DFT results

- La4Cu6MnS10 [P-1]: hybrid DFT (HSE06) cell volume 409.3 Å³, number of formula units Z 1
- ScTiAg [Cmcm]: DFT (r2SCAN) unit cell volume 227.8 Å³, number of formula units Z 4
- BiLaK [No. 44]: MACE-MPA-0 (machine-learned potential) volume of the conventional unit cell (Z = 4) 447.7 Å³, volume per atom 37.30 Å³
- CuBa2 [No. 164]: HISS+SOC unit-cell volume 153.1 Å³, number of formula units Z 1, volume per atom 51.02 Å³
- PtLaSiGe [No. 38]: DFT (PBEsol) cell volume V 318.5 Å³, number of formula units Z 4
- TaMgF6 [No. 225]: DFT (PBEsol) volume of the conventional unit cell 496.5 Å³, number of atoms in the cell 32, volume per atom 15.52 Å³
- Nb3Te [Pm-3n]: hybrid DFT (HSE06) unit-cell volume (Z = 2) 143.1 Å³
- InNi4Sc [No. 216]: hybrid DFT (HSE06) volume of the unit cell 320.3 Å³, number of atoms in the cell 24
- YAgCs2Cl6 [No. 225]: SevenNet-l3i5 (machine-learned potential) unit cell volume 1281 Å³, number of formula units Z 4
- ZrHf2S6 [No. 164]: MACE-MPA-0+D3(BJ) (machine-learned potential) unit cell volume (9 atoms) 195.7 Å³, volume per atom 21.75 Å³
- TaWGeSi3 [P4mm]: DFT (r2SCAN) cell volume (6 atoms) 86.05 Å³
- Sn3Te4 [R-3m]: r2SCAN+rVV10 volume of the unit cell (hexagonal axes) 673.5 Å³, number of atoms in the cell 21
- ZrHf3N4 [No. 221]: DFT (r2SCAN) unit cell volume 93.60 Å³, number of atoms in the cell 8
- CaMg2NP [P4/mmm]: AM05 unit cell volume 83.13 Å³, number of formula units Z 1
- cubic silver tungstate: DFT (r2SCAN) conventional cell volume (56 atoms) 815.9 Å³, volume per atom 14.57 Å³
- Gd3KO2NI3 [No. 12]: r2SCAN+rVV10 volume of the conventional unit cell 1059 Å³, number of atoms in the cell 40
- RhMg2Ge [No. 194]: DFT (LDA) conventional cell volume (8 atoms) 132.7 Å³
- Zn2Mg2BaGe2 [No. 166]: DFT (r2SCAN) cell volume V (hexagonal axes) 457.8 Å³, number of formula units Z 3
- Ca2AlGaTa2O10 [C2]: DFT (r2SCAN) cell volume (32 atoms) 408.8 Å³
- CsBC2O6 [No. 122]: DFT (r2SCAN) unit cell volume 599.2 Å³, number of atoms in the cell 40
- Ti2PtAl3 [R-3m]: HISS volume of the conventional unit cell (hexagonal axes, 18 atoms) 276.4 Å³, volume per atom 15.36 Å³
- InBiS2 [No. 160]: DFT (LDA) cell volume (hexagonal axes, Z = 3) 297.0 Å³
- ZrHfB [No. 10]: DFT (PBEsol) volume of the unit cell 193.8 Å³, number of formula units Z 4
- NbHf2VO8 [No. 35]: MACE-MPA-0 (machine-learned potential) volume of the unit cell (Z = 2) 295.1 Å³, volume per atom 12.30 Å³
- cesium hydroxide (CsOH) [No. 36]: PBE0 unit cell volume (Z = 4) 229.8 Å³
- Ba2ZrGeO6 [P4/mmm]: DFT (r2SCAN) cell volume V 135.0 Å³, number of formula units Z 1, volume per atom 13.50 Å³
- trigonal Te [P3221]: SevenNet-l3i5 (machine-learned potential) conventional cell volume 106.0 Å³, number of atoms in the cell 3, volume per atom 35.35 Å³
- Pb2SrO2Cl2 [No. 12]: rVV10 cell volume V (Z = 2) 342.7 Å³
- AlGaN2 [No. 187]: DFT (r2SCAN) unit cell volume 41.82 Å³, number of formula units Z 1, volume per atom 10.46 Å³
- Bi2ZnPt2 [No. 71]: DFT (r2SCAN) volume of the conventional unit cell 209.7 Å³, number of formula units Z 2, volume per atom 20.97 Å³
- Sn6ScY [No. 123]: PET-MAD-S 1.6 (machine-learned potential) volume of the conventional unit cell 200.1 Å³, number of formula units Z 1
- silver aluminum selenide (AgAlSe2) [No. 156]: PET-OMat-S (machine-learned potential) cell volume (Z = 1) 87.91 Å³